Calculated properties

Task: estimate the r²SCAN result for the (101) facet of Mg5ZnSn6Sb12 in I-4, No. 82 (remark: may be polar).
Answer: E_surf 0.56 J m-2

Q: What does r²SCAN give for the (211) facet of YCu2ScS4 in P2/m, No. 10?
A: The E_surf is 0.53 J m-2.

Q: What does r²SCAN give for the (10-1) facet of In2HfS3 in P21/m, No. 11?
A: The E_surf is 0.09 J m-2.

Task: estimate the r²SCAN result for the (100) facet of Pd5Al2Si in Pbam, No. 55.
Answer: E_surf 1.35 J m-2

Q: What does r²SCAN give for the (105) facet of GdBe2Ge2 in I4/mmm, No. 139?
A: The E_surf is 0.85 J m-2.

Q: What does r²SCAN give for the (001) facet of Ni8Ir18Au in Immm, No. 71 (spin-unpolarized)?
A: The E_surf is 2.58 J m-2.

Task: estimate the r²SCAN+rVV10 result for the (122) facet of Ga2SbAs in Pmn21, No. 31.
Answer: E_surf 0.74 J m-2

Task: estimate the r²SCAN result for the (110) surface of Ga11S16 in P-4m2.
Answer: E_surf 0.22 J m-2

Task: estimate the r²SCAN result for the (331) surface of Co2HfAl in Fm-3m.
Answer: E_surf 2.62 J m-2

Task: estimate the r²SCAN result for the (021) surface of Sc7Ti4N12 in P-1.
Answer: E_surf 1.35 J m-2

Task: estimate the optPBE-vdW result for the (100) facet of Cu2InAlTe4 in I-42m, No. 121 (thickness t = 9.1 Å) (remark: doubtful: it includes the strain energy of another functional's geometry).
Answer: E_surf 0.53 J m-2

Task: estimate the PBEsol result for the (105) facet of MgV2Pd2 in I4/mmm, No. 139.
Answer: E_surf 1.77 J m-2